DFT results

| Compound | Symmetry | Theory | Remark | Result |
|---|---|---|---|---|
| trigonal ordered ZnS₀.₅Te₀.₅ | P3m1 | DFT-PBEsol | - | volume of the unit cell 93.85 Å³; number of atoms in the cell 4; volume per atom 23.46 Å³ |
| monoclinic HfSnO₄ | P2₁/m | PET-MAD-S 1.6 (machine-learned potential) | - | unit cell volume (12 atoms) 243.9 Å³ |
| tetragonal Na₂GaAlO₄ | I-4 | DFT-HSE06 | - | cell volume 202.4 Å³; number of formula units Z 2 |
| Cd3Zn2Te5 | Cm | Stillinger-Weber (force field) | - | cell volume V 632.3 Å³; number of formula units Z 2; volume per atom 31.62 Å³ |
| cubic Fe₃Pd | Fm-3m | DFT-r2SCAN | - | unit cell volume 206.2 Å³; number of atoms in the cell 16 |
| rhombohedral ordered In₀.₅Ga₀.₅Te | R-3m | DFT-r2SCAN | - | cell volume V (hexagonal axes, 12 atoms) 332.9 Å³ |
| Co3PdN | Pm-3m | DFT-HSE06 | - | unit-cell volume 55.82 Å³; number of formula units Z 1 |
| KSbS2 | P-3m1 | PET-OMAD-S+D3(BJ) (machine-learned potential) | - | volume of the unit cell 97.87 Å³; number of atoms in the cell 4; volume per atom 24.47 Å³ |
| Zr5Cu2Ga | I4/mmm | DFT-PBEsol | - | volume of the conventional unit cell (16 atoms) 291.7 Å³ |
| triclinic RbBiP₂O₇ | P1 | DFT-r2SCAN | - | cell volume V (11 atoms) 179.5 Å³ |
| hexagonal SnMoS₂Se₂ | P-6m2 | r2SCAN+rVV10 | - | unit cell volume 129.2 Å³; number of atoms in the cell 6 |
| tetragonal Ca₃Cr₂O₇ | I4/mmm | DFT-r2SCAN | not the ground state | cell volume V 268.2 Å³; number of formula units Z 2 |
| hexagonal Y₃CuAl₃Ge₂ | P-62m | GAM | - | unit cell volume (Z = 1) 174.0 Å³; volume per atom 19.33 Å³ |
| cubic CrCu₂In | Fm-3m | PET-OMat-S (machine-learned potential) | - | unit cell volume (Z = 4) 238.3 Å³ |
| MgCdPo2 | R3m | r2SCAN+rVV10 | - | volume of the conventional unit cell (hexagonal axes) 444.4 Å³; number of formula units Z 3 |
| orthorhombic Ta₄TiPt₃ | Cmmm | MACE-MPA-0 (machine-learned potential) | doubtful: it relaxed to a cell whose proportions differ from the given one's by over 8% | unit cell volume 265.5 Å³; number of formula units Z 2 |
| orthorhombic Cu₅Ga | Cmmm | PET-OMat-S (machine-learned potential) | - | volume of the unit cell 147.8 Å³; number of formula units Z 2 |
| corundum-type indium sulphide | - | DFT-PBE | - | unit cell volume (hexagonal axes) 687.9 Å³; number of formula units Z 6 |
| orthorhombic Cs₂LiSb | Cmcm | DFT-PBEsol | - | unit cell volume (16 atoms) 668.6 Å³ |
| tetragonal Pd₅TlSe | P4/mmm | r2SCAN+rVV10 | - | volume of the conventional unit cell (7 atoms) 116.3 Å³; volume per atom 16.61 Å³ |
| orthorhombic trifluoromethyl iodide (CIF₃) | Cmce | HSE06+D3 | - | cell volume V 840.4 Å³; number of formula units Z 8 |
| trigonal WSSe | P-3m1 | GFN1-xTB (tight binding) | - | conventional cell volume (6 atoms) 107.7 Å³; volume per atom 17.94 Å³ |
| tetragonal KCu₄Se₃ | P4/mmm | DFT-r2SCAN | - | unit-cell volume (Z = 1) 155.4 Å³ |
| trigonal HfCr₃Al₂C₂ | P3m1 | DFT-HSE06 | - | cell volume (8 atoms) 96.05 Å³ |
| Hg4SSe2Te | Pmm2 | DFT-HSE06 | - | volume of the conventional unit cell (8 atoms) 239.3 Å³ |
| orthorhombic FeRhO₄ | Cmmm | DFT-r2SCAN | - | cell volume V (12 atoms) 118.9 Å³; volume per atom 9.910 Å³ |
| Au2CuSb4 | R-3m | DFT-HSE06 | - | volume of the conventional unit cell (hexagonal axes) 500.7 Å³; number of atoms in the cell 21 |
| KLiSO4 | P31c | DFT-r2SCAN | - | cell volume V (Z = 2) 196.8 Å³ |
| Ni2Ag2Sn3 | Amm2 | DFT-r2SCAN | - | unit cell volume (Z = 2) 266.8 Å³; volume per atom 19.06 Å³ |
| trigonal Mn₆AgCu₂O₁₂ | P-3 | PBE+U | - | volume of the conventional unit cell 220.5 Å³; number of atoms in the cell 21 |
| tetragonal LaAuGa₆ | P4/mmm | DFT-PBEsol | - | cell volume V 154.4 Å³; number of formula units Z 1; volume per atom 19.29 Å³ |
| cubic K₃Ba | Fm-3m | DFT-PBEsol | doubtful | conventional cell volume (16 atoms) 1087 Å³; volume per atom 67.94 Å³ |